DFT results

| formula | space group | case | theory | remark | charge-state transition level (+2/+1) referenced to the VBM [eV] | charge-state transition level (+2/+1) under the CBM [eV] | charge-state transition level (+1/0) referenced to the VBM [eV] | charge-state transition level (+1/0) under the CBM [eV] |
|---|---|---|---|---|---|---|---|---|
| monoclinic K₂ThSeS₂ | C2/m | Se-site vacancy (V_Se) | DD-RSH-CAM | further charges may be stable | 2.68 | 1.80 | 3.57 | 0.90 |